DFT results

α-GeTe in R3m | PET-OMAD-S (machine-learned potential) | lowest optical phonon at the zone centre (negative if imaginary) 74.02 cm⁻¹
B20 iron monosilicide, pressure: 3 GPa | DFT (PBEsol) | lowest optical phonon at the zone centre (negative if imaginary) 215.5 cm⁻¹ | mean lattice thermal conductivity at 300 K 25.39 W/(m K) | mean lattice thermal conductivity at 300 K with a single isotope of each element 26.01 W/(m K); vs measured: FeSi (P213) at ambient pressure: thermal conductivity = 10 W/(m K) (298 K)
trigonal GaAlNP in P3m1, trigonal, uniaxially strained by +2.4% along [11-20] | DFT (LDA) | lowest optical phonon at the zone centre (negative if imaginary) 111.0 cm⁻¹
defect chalcopyrite HgGa2S4 in I-4 | DFT (PBEsol) | lowest optical phonon at the zone centre (negative if imaginary) 59.33 cm⁻¹ | mean lattice thermal conductivity at 300 K 3.096 W/(m K) | lattice thermal conductivity across the c axis at 300 K 3.026 W/(m K) | mean lattice thermal conductivity at 300 K with a single isotope of each element 3.120 W/(m K)
trigonal selenium | PBE+D3 (remark: doubtful: it relaxed to a cell whose proportions differ from the given one's by over 8%) | lowest optical phonon at the zone centre (negative if imaginary) 117.5 cm⁻¹
AgAuSn2 in P-3m1 | DFT (PBEsol) | lowest optical phonon at the zone centre (negative if imaginary) 68.86 cm⁻¹ | resistivity from phonons at 300 K (in the basal plane) 9.762 μΩ cm | resistivity from phonons at 300 K (along c) 15.16 μΩ cm | electron-phonon coupling constant λ 0.494 | electrons' mean free path at 300 K 10.30 nm
hexagonal MoAl2 in P6/mmm, hexagonal | PET-OMat-S (machine-learned potential) | lowest optical phonon at the zone centre (negative if imaginary) -80.24 cm⁻¹
trigonal AuAg2In in P3m1, trigonal | DFT (r2SCAN) | lowest optical phonon at the zone centre (negative if imaginary) 43.55 cm⁻¹ | resistivity from phonons at 300 K (in the basal plane) 8.815 μΩ cm | resistivity from phonons at 300 K (along c) 7.206 μΩ cm | electron-phonon coupling constant λ 0.342 | electrons' mean free path at 300 K 16.68 nm